Calculated properties

formula	symmetry	theory	remark	formation energy referenced to the P4/nmm phases of BaAu3Ge and BaAu3Si [meV per atom]
tetragonal Ba2Au6SiGe	P4mm, #99	AM05	doubtful: it includes the strain energy of another functional's geometry	-1.756